Calculated properties

According to r²SCAN+rVV10, RbCrP2Se2S5 in C2, #5 has a distance to the next valence band of its spin of 0.03 eV.
At the r²SCAN+U level, NbMo2O6 in P4_2nm, #102 shows a distance to the next valence band of its spin of 0.57 eV.
At the r²SCAN+rVV10 level, OsBr2Cl2 in Cmmm, #65 shows a distance to the next valence band of its spin of 0.30 eV.
According to r²SCAN+U, Li2CoGaF8 in Cmmm, #65 has a distance to the next valence band of its spin of 0.20 eV.
At the r²SCAN+U level, Ca2ScWO6 in C2/m, #12 shows a distance to the next valence band of its spin of 2.30 eV.
According to r²SCAN+U, Sc2VMoO6 in R3, #146 has a distance to the next valence band of its spin of 0.00 eV.
According to r²SCAN+U, K2CoCr4O14·2H2O in P-1 has a distance to the next valence band of its spin of 0.11 eV and a distance to the valence top of the other spin of 0.33 eV.
At the r²SCAN+rVV10 level, Ag3(CO3)2 in P-1 shows a distance to the next valence band of its spin of 0.47 eV.
According to r²SCAN+U, NaMn(CO3)(PO4) in P21 has a distance to the next valence band of its spin of 0.00 eV.
At the r²SCAN+U level, NaCeMo2O8 in I-4, #82 shows a distance to the next valence band of its spin of 2.63 eV and a distance to the valence top of the other spin of 2.64 eV.
According to DFT (r2SCAN), AgCmS2 in P2_1/c, #14 has a distance to the next valence band of its spin of 0.19 eV.
At the DFT (r2SCAN) level, GdScO2 in R-3m, #166 shows a distance to the next valence band of its spin of 0.37 eV.